Simulation summary

In3GaN2SbAs (Cm)
functional: DFT-PBEsol
near-Fermi-level density of states (DOS, window half-width ≈ 0.4 eV): 0.134 states/eV per atom
E<sub>mix</sub> (ref. In<sub>3</sub>GaN<sub>2</sub>As<sub>2</sub> and In<sub>3</sub>GaN<sub>2</sub>Sb<sub>2</sub>, both Cm): -3.581 meV per atom

tetragonal Ir<sub>5</sub>Sn<sub>7</sub> (#107)
functional: r2SCAN, for the best-conducting or the mean polarisation
remark: above a zero of ε1 at 0.56 eV that is too damped to count
lowest plasmon energy for the electric field along the most conductive direction or averaged over directions: 17.23 eV

monoclinic CsGaHP<sub>3</sub>O<sub>10</sub> (#5)
functional: DFT (r2SCAN)
number of electrons in occupied 1s states per H atom: 0.4
mean energy of the filled hydrogen 1s states measured from the valence band edge: -7.18 eV
number of electrons in occupied 3p states per P atom: 1.1
mean energy of the filled phosphorus 3p states measured from the valence band edge: -5.42 eV
number of electrons in occupied 2p states per O atom: 5.0
mean energy of the filled oxygen 2p states measured from the valence band edge: -2.86 eV

orthorhombic Sr<sub>3</sub>GeO (#62), -1.2% uniaxial strain along [010]
functional: DFT-PBEsol
strain energy: 1.032 meV per atom
uniaxial stress σ (positive in tension): -1.074 GPa

triclinic BaCu<sub>2</sub>SiSe<sub>3</sub>S (#1)
functional: r2SCAN+rVV10
G-modulus: 17.2 GPa
elastic modulus: 45.1 GPa
Poisson's ratio: 0.31
crystal density: 4.87 g/cm3
bulk modulus: 37.6 GPa
elastic anisotropy (universal index): 1.5

rhombohedral TlLaS<sub>2</sub> (#166)
functional: an optimally tuned hybrid with spin-orbit coupling
computed energy band gap: 2.9 eV

cubic LiYRhP (#216)
functional: SCAN
computed minimum direct band gap: 0.977 eV

orthorhombic Ge<sub>3</sub>Si<sub>2</sub>C<sub>3</sub> (#42)
functional: DFT (r2SCAN)
volume per atom: 13 Å³ per atom

rhombohedral Ca<sub>2</sub>PdGa (#160)
functional: r2SCAN+rVV10
average atomic basin volume of calcium from Bader analysis: 24.1 Å³
average atomic basin volume of palladium from Bader analysis: 36.0 Å³
average atomic basin volume of gallium from Bader analysis: 30.5 Å³

ZrTiO4 (P-421m), +2% uniaxial strain along [001]
functional: DFT-PBEsol
remark: doubtful
effective mass of electrons: 1.24 m_e

Ag(O2)2F (C2/m)
functional: hybrid DFT (HSE06)
computed energy band gap: 2.5 eV

tetragonal RaMnSbF (#129), Mössbauer hyperfine parameters of 121Sb
functional: r2SCAN+rVV10
δ(Sb) relative to InSb: 1.41 mm/s
quadrupole coupling eQV_zz at the Sb site: 1.41 mm/s
principal component of the electric field gradient at the antimony site: -3.22 ×10²¹ V/m²
antimony electric field gradient (EFG) asymmetry parameter: 0.00